Computed values

Compound	Space group	Method	net spin moment [Bohr magnetons per atom]
RbInH2	No. 63	r²SCAN	0.00